{"formula": "SrCdS2O8", "sg": "P-3m1, No. 164", "xc": "MACE-MPA-0 (machine-learned potential)", "unit cell volume (Z = 1) [Å³]": 181.3, "volume per atom [Å³]": 15.11}
{"formula": "FePt6Ni", "sg": "P4/mmm, No. 123", "xc": "MACE-MPA-0 (machine-learned potential)", "unit cell volume (Z = 1) [Å³]": 118.3}
{"formula": "MgZn2O3", "sg": "P3m1", "xc": "SevenNet-l3i5+D3(BJ) (machine-learned potential)", "unit cell volume [Å³]": 144.9, "number of formula units Z": 2, "volume per atom [Å³]": 12.07}
{"formula": "Sr2HfSnO6", "sg": "Fm-3m", "xc": "DFT (r2SCAN)", "unit cell volume (40 atoms) [Å³]": 545.3}
{"formula": "Hf2TiInC", "sg": "P4/mmm, No. 123", "xc": "PET-OMat-S (machine-learned potential)", "unit cell volume [Å³]": 86.97, "number of formula units Z": 1, "volume per atom [Å³]": 17.39}
{"formula": "Sc4PtAuAg6", "sg": "I4mm, No. 107", "xc": "PET-OMat-S (machine-learned potential)", "unit cell volume (24 atoms) [Å³]": 449.5}
{"formula": "rock-salt RbBr", "sg": "Fm-3m", "xc": "DFT-PBE", "unit cell volume (8 atoms) [Å³]": 345.7, "volume per atom [Å³]": 43.22}
{"formula": "Zn3PdCu4", "sg": "Im-3m, No. 229", "xc": "DFT (r2SCAN)", "unit cell volume (Z = 2) [Å³]": 203.1}
{"formula": "K2SiO3", "sg": "P2_1/c, No. 14", "xc": "HSEsol", "unit cell volume [Å³]": 1179, "number of formula units Z": 12}
{"formula": "ThGa", "sg": "Pnma, No. 62", "xc": "DFT (r2SCAN)", "unit cell volume (16 atoms) [Å³]": 411.5}
{"formula": "Ti2Ta", "sg": "Cmcm, No. 63", "xc": "DFT (r2SCAN)", "unit cell volume [Å³]": 210.8, "number of formula units Z": 4}
{"formula": "perovskite KNiF3", "sg": "Pm-3m", "xc": "hybrid DFT (HSE06)", "unit cell volume [Å³]": 65.40, "number of formula units Z": 1}
{"formula": "TaNbPd", "sg": "P4/nmm, No. 129", "xc": "optPBE-vdW", "unit cell volume [Å³]": 103.6, "number of atoms in the cell": 6}
{"formula": "LaPtP", "sg": "P6_3/mmc, No. 194", "xc": "SevenNet-0 (machine-learned potential)", "unit cell volume [Å³]": 128.2, "number of atoms in the cell": 6}
{"formula": "MnPd9Zn2", "sg": "P4/mmm", "xc": "DFT (r2SCAN)", "unit cell volume [Å³]": 175.4, "number of formula units Z": 1, "volume per atom [Å³]": 14.62}
{"formula": "CaLuRuH6", "sg": "F-43m, No. 216", "xc": "DFT (r2SCAN)", "unit cell volume [Å³]": 347.0, "number of formula units Z": 4}
{"formula": "Ba2PbSnO6", "sg": "P4/mmm", "xc": "DFT-PBEsol", "unit cell volume (Z = 1) [Å³]": 149.7}
{"formula": "KGa2Mo6N9", "sg": "P-6m2", "xc": "DFT (r2SCAN)", "unit cell volume (Z = 1) [Å³]": 188.5, "volume per atom [Å³]": 10.47}
{"formula": "Pd6TlSb", "sg": "P4/mmm, No. 123", "xc": "DFT (r2SCAN)", "unit cell volume (Z = 1) [Å³]": 131.2, "volume per atom [Å³]": 16.40}
{"formula": "ZrPt3Ge2Si2", "sg": "Pm", "xc": "DFT-PBEsol", "unit cell volume (Z = 1) [Å³]": 135.3}
{"formula": "BeGeSb2", "sg": "I-42d", "xc": "LC-ωPBE+SOC", "unit cell volume (16 atoms) [Å³]": 384.1}
{"formula": "Ba2TeI2", "sg": "R-3m, No. 166", "xc": "HSE06+D3", "unit cell volume (hexagonal axes) [Å³]": 683.1, "number of formula units Z": 3}
{"formula": "K2MoCl6", "sg": "P4/mnc", "xc": "r2SCAN+U+rVV10", "unit cell volume (18 atoms) [Å³]": 466.6, "volume per atom [Å³]": 25.92}
{"formula": "SrAl2Se4", "sg": "Cccm, No. 66", "xc": "DFT (r2SCAN)", "unit cell volume (28 atoms) [Å³]": 759.4}
{"formula": "W2FeB2", "sg": "Immm, No. 71", "xc": "MACE-MPA-0 (machine-learned potential)", "unit cell volume [Å³]": 104.5, "number of formula units Z": 2}
{"formula": "Fe3Ge", "sg": "Pm-3m", "xc": "DFT (r2SCAN)", "unit cell volume (Z = 1) [Å³]": 49.16}
{"formula": "Ba3Ga4Ge2", "sg": "C2/m, No. 12", "xc": "DFT-PBEsol", "unit cell volume [Å³]": 495.2, "number of atoms in the cell": 18, "volume per atom [Å³]": 27.51}
{"formula": "Cu8In6RhSnO16", "sg": "R-3m", "xc": "DFT (r2SCAN)", "unit cell volume (hexagonal axes) [Å³]": 1297, "number of formula units Z": 3}
{"formula": "Y3Ir", "sg": "Pnma, No. 62", "xc": "DFT (r2SCAN)", "unit cell volume [Å³]": 434.7, "number of formula units Z": 4}
{"formula": "Nb3V2Cr", "sg": "P2/m, No. 10", "xc": "PET-OMat-S (machine-learned potential)", "unit cell volume [Å³]": 93.68, "number of atoms in the cell": 6}
{"formula": "Sr6CdSn(BO3)6", "sg": "R-3", "xc": "DFT (r2SCAN)", "unit cell volume (hexagonal axes) [Å³]": 1196, "number of atoms in the cell": 96, "volume per atom [Å³]": 12.46}
{"formula": "SiGeO4", "sg": "P2_1/c, No. 14", "xc": "rigid-ion Morse (force field)", "unit cell volume (12 atoms) [Å³]": 106.5}